DFT results

PBEsol run on layered LiTiO2 finished: cell volume V (hexagonal axes) = 106.3 Å³, number of atoms in the cell = 12